DFT results

ilmenite-type ZnTiO3 (R-3), N on O's site, in the growth that favours it most by r2SCAN with HSE06 band edges (remark: further charges may be stable) => formation energy (EF = Eg/2) 2.17 eV
Te₂O₅ (tellurium pentoxide) (P2₁, monoclinic), Hᵢ center, Δμ from equilibrium with the host's decomposition products by r2SCAN with HSE06 band edges => formation energy (EF = Eg/2) 0.31 eV
AgAlMg₂Te₄ (I-42m, tetragonal), Li_Mg center, growth conditions most conducive to defect formation by r2SCAN+rVV10 with HSE06 band edges (remark: further charges may be stable) => formation energy (EF = Eg/2) 0.00 eV
FSTb (P4/nmm, tetragonal), V_S center, growth conditions most conducive to defect formation by r2SCAN with HSE06 band edges (remark: further charges may be stable) => formation energy (EF = Eg/2) -0.75 eV
RhAs₂ (rhodium diarsenide) (P2₁/c, monoclinic), V_As center, Wyckoff site 4e at 0.34, 0.63, 0.13, growth conditions giving the lowest defect formation energy by r2SCAN with HSE06 band edges => formation energy (EF = Eg/2) 2.44 eV
AsP₃Sn₂Zn₂ (C2, monoclinic), Al_Zn center, growth conditions most conducive to defect formation by r2SCAN with HSE06 band edges => formation energy (EF = Eg/2) 0.26 eV
CdCs₂Se₈Sn₃ (P2₁2₁2₁, orthorhombic), V_Cs center, under growth conditions most conducive to the defect, on the 4a site at (0.25, 0.88, 0.05) by r2SCAN+rVV10 with HSE06 band edges (remark: further charges may be stable) => formation energy (EF = Eg/2) 0.93 eV
Y3BiO7 (P-1), Y on Bi's site, site 1b at 0 0 0.5, in equilibrium with the phases into which the crystal would decompose by r2SCAN with HSE06 band edges (remark: further charges may be stable) => formation energy (EF = Eg/2) 1.36 eV
AgLaOTe (P4/nmm, tetragonal), N_Te center, growth conditions most conducive to defect formation by r2SCAN with HSE06 band edges => formation energy (EF = Eg/2) 3.58 eV
chalcopyrite copper indium selenide, F_Se center, growth conditions most conducive to defect formation by r2SCAN with HSE06 band edges (remark: further charges may be stable) => formation energy (EF = Eg/2) 1.02 eV
BiScO3 (R3c), Zr on Sc's site, in the growth that favours it most by r2SCAN with HSE06 band edges (remark: further charges may be stable) => formation energy (EF = Eg/2) -0.07 eV
ilmenite-type zinc metagermanate (R-3, rhombohedral), Li_Zn center, growth conditions most conducive to defect formation by r2SCAN with HSE06 band edges => formation energy (EF = Eg/2) 0.73 eV
O₉Pb₃Ti₂Zr (Cm, monoclinic), N_O center, 4b position, fractional coordinates 0.2, 0.25, -0.03, optimal growth conditions for forming the defect by r2SCAN with HSE06 band edges => formation energy (EF = Eg/2) 2.52 eV
open-framework elemental silicon (Si24) (Cmcm, orthorhombic), Hᵢ center, growth conditions most conducive to defect formation by r2SCAN with HSE06 band edges => formation energy (EF = Eg/2) 1.90 eV
Ag₂GeS₃ (Cmc2₁, orthorhombic), Ge_S center, under growth conditions most conducive to the defect, on the 4a site at (0, 0.36, 0.83) by r2SCAN with HSE06 band edges => formation energy (EF = Eg/2) 1.14 eV
half-Heusler RuSbV, v_V center, growth conditions most conducive to defect formation by r2SCAN with HSE06 band edges => formation energy (EF = Eg/2) 1.98 eV